Compound  Space group  Case  Functional  Remark  Result
PtNiBa2O6  Fm-3m  -  r²SCAN+U  -  occupation n_5p per Ba atom 5.9; barium 5p band centre (filled states only, Fermi level at zero) -10.68 eV; occupation n_3d per Ni atom 8.1; nickel 3d band centre (filled states only, Fermi level at zero) -3.73 eV; occupation n_5d per Pt atom 7.2; platinum 5d band centre (filled states only, Fermi level at zero) -5.33 eV
Pd3MnZr4  P4/mmm  -  DFT-r2SCAN  -  nearest-neighbour Zr–Mn distance 2.89 Å; nearest-neighbour Zr–Pd distance 2.89 Å
CoSi2 on Si(001), with segregated In  -  -  r²SCAN with HSE06 band edges  this method failed its lab check  φ_Bn 0.68 eV; φ_Bp 0.43 eV
Mg6PdIn3  P21/m  -  DFT-r2SCAN  -  ρλ figure of merit along the worst transport axis 17.8 ×10⁻¹⁶ Ω m²
GaV2C  P63/mmc  +2.4% isotropic strain within the (10-10) plane  PBEsol+DMFT  -  computed band-gap energy 0.00 eV
CsGaHP3O10  P2/c  -  DFT-r2SCAN  -  elastic constant C44 34.4 GPa; elastic constant C55 26.1 GPa; elastic constant C66 8.5 GPa; elastic constant C15 -6.0 GPa; elastic constant C25 1.0 GPa; elastic constant C35 -13.0 GPa
Co8La3  Im-3m  -  DFT-r2SCAN  -  mean atomic volume 16.3 Å³ per atom
ZrSi2-type hafnium digermanide  -  -  DFT-r2SCAN  -  maximum phonon energy 31 meV
BiCuHf3  C2/m  -  DFT-r2SCAN  -  zz component of the Cu electric-field-gradient tensor in its principal axis system -3.33 ×10²¹ V/m²; Cu quadrupolar asymmetry parameter η_Q 0.20; abs(C_Q) for Cu 17.7 MHz; highest ν_NQR(Cu) 8.91 MHz; zz component of the Bi electric-field-gradient tensor in its principal axis system -17.4 ×10²¹ V/m²; Bi quadrupolar asymmetry parameter η_Q 0.55
Pd3Nb2Se8  Pbam  N substituting for Se, Wyckoff site 4g, x = 0.03, y = 0.84, z = 0  DFT-HSE06  -  ε(+1/-1) − E_v 0.42 eV; E_c − ε(+1/-1) 0.58 eV
ZrPuN2Te  P21/m  -  DFT-r2SCAN  -  nearest-neighbour Zr–N distance 2.11 Å; nearest-neighbour Pu–N distance 2.23 Å; nearest-neighbour Zr–Te distance 3.07 Å
Bi3Al2Ga3Sb2  C2  +2.4% isotropic strain within the (001) plane  SevenNet-l3i5 (machine-learned potential)  -  lowest zone-center optical phonon frequency (negative if imaginary) 48.27 cm^-1
C2/c Nb2O5(001)/Cmc21 K2Se3(110) junction  -  -  r²SCAN+rVV10 with HSE06 band edges  -  VBO (Nb2O5 relative to K2Se3) -3.28 eV; CBO (Nb2O5 relative to K2Se3) -0.66 eV
MgRhIn  P42/mmc  (201) surface  DFT-r2SCAN  -  γ_surf 1.33 J m⁻²
Ni5Ir3  P4/mmm  -  DFT-r2SCAN  -  mean atoms-in-molecules (AIM) charge on Ni 0.06 e; mean atoms-in-molecules (AIM) charge on Ir -0.10 e
Au2NiCo3Mn2N  Fmm2  -  DFT (LDA)  -  net spin moment 1.02 μ_B/atom
LaCoAsN  P4/nmm  (001) surface, ending in As over 2 Co  DFT-r2SCAN  -  E_vac − E_F 4.71 eV
CuThAsO  P4/nmm  -  DFT-r2SCAN  -  imaginary part of the interband dielectric function at 3 eV 18; imaginary part of the interband dielectric function at 5 eV 8.8
TeAsI  C2/m  -  r²SCAN+D3(BJ)  -  m_e* 0.25 mₑ
Sc3Cu2Hg4  P-6  -  DFT-r2SCAN  -  net spin moment 0.00 μ_B/atom
C14 Mg2Tm  -  -  DFT-r2SCAN  -  shear modulus 27.4 GPa; elastic modulus (E) 68.9 GPa; Poisson's ratio ν 0.25; theoretical density 4.79 g cm⁻³; hydrostatic bulk modulus 46.8 GPa; universal elastic anisotropy (A_U) 0.10
ZnBeSi2As4  I-4  vacant Si site, 2b site (0, 0, 0.5), under growth conditions most favorable to the defect  r²SCAN with HSE06 band edges  further charges may be stable  E_form at the VBM (q = -4) 7.84 eV
CdAg2SiSe2S2  C2  (001) facet, outermost layer a half-occupied layer of Cd, subsurface Se, from the bulk band edges  DFT-HSE06  -  conduction band minimum below the vacuum level 4.27 eV
AgHf2N3  P-3m1  -  RPA@r²SCAN  doubtful: it includes the strain energy of another functional's geometry  formation energy from the elements -1.15 eV atom⁻¹
AlSc2GeC  P4/mmm  -  DFT-r2SCAN  -  shear modulus 70.1 GPa; elastic modulus (E) 175 GPa; Poisson's ratio ν 0.25; theoretical density 4.20 g cm⁻³; hydrostatic bulk modulus 117 GPa; universal elastic anisotropy (A_U) 0.54
Zn3BeTe4  I-42m  at 600 K  r²SCAN+rVV10  -  cubic-to-harmonic force ratio in percent at classical thermal displacements 29; percentage contribution of four-phonon processes to the scattering of heat-carrying phonons 24; tunnelling contribution as a percentage of thermal conductivity 2
AuLuTe2  R-3m  -  PET-OMat-S (machine-learned potential)  without LO-TO splitting  highest-frequency Γ mode without LO–TO splitting 194 cm^-1
HfPd2In  P4/mmm  +0.8% biaxial strain in the (001) plane  DFT-r2SCAN  -  lowest zone-center optical phonon frequency (negative if imaginary) 83.21 cm^-1
NiMgF4  Cmmm  -  r²SCAN+U  -  E above hull 2 meV per atom; theoretical density 4.00 g cm⁻³
GaCo2Ge2  C2/c  -  DFT-r2SCAN  -  orbital-resolved DOS at E_F for Co 3d (eV⁻¹ per Co atom) 0.53; orbital-resolved DOS at E_F for Ga 4s (eV⁻¹ per Ga atom) 0.024; orbital-resolved DOS at E_F for Ga 4p (eV⁻¹ per Ga atom) 0.086; orbital-resolved DOS at E_F for Ge 4s (eV⁻¹ per Ge atom) 0.017; orbital-resolved DOS at E_F for Ge 4p (eV⁻¹ per Ge atom) 0.093
KBOF2  P21/c  -  DFT-r2SCAN  -  mean atoms-in-molecules (AIM) charge on K 0.91 e; mean atoms-in-molecules (AIM) charge on B 2.47 e; mean atoms-in-molecules (AIM) charge on O -1.64 e; mean atoms-in-molecules (AIM) charge on F -0.87 e
TiAs2O6F2  P-3m1  -  HSE06+BSE  -  binding energy of the first direct exciton 1.233 eV; optical gap (lowest bright exciton) 3.684 eV; n_BSE(589 nm) 1.919